Task: estimate the HSE06 hybrid DFT result for WTiGeSi3 [P4/mmm].
Answer: volume of the conventional unit cell 168.3 Å³ and number of atoms in the cell 12

Task: estimate the DFT (PBEsol) result for alpha-Ta2C.
Answer: unit cell volume 40.83 Å³ and number of formula units Z 1

Q: What does DFT (PBEsol) give for K2TeBr4I2 [I4/m]?
A: The volume of the unit cell (18 atoms) is 641.3 Å³.

Q: What does DFT (PBE) give for Tb6Co2Ga [Immm]?
A: The volume of the unit cell (Z = 4) is 880.9 Å³.

Task: estimate the PET-OMat-S (machine-learned potential) result for Ag2RhCu [P4mm].
Answer: volume of the conventional unit cell 61.33 Å³ and number of formula units Z 1

Task: estimate the PET-OMat-S (machine-learned potential) result for K2In2IClBr2 [P4mm].
Answer: unit cell volume 287.0 Å³, number of formula units Z 1 and volume per atom 35.87 Å³

Q: What does r2SCAN+U give for GdCrF6 [R-3]?
A: The cell volume V (hexagonal axes, Z = 3) is 365.0 Å³ and the volume per atom is 15.21 Å³.

Task: estimate the HSE06+D3 result for Ag2InAlSe4 [I-4].
Answer: unit cell volume 404.0 Å³ and number of formula units Z 2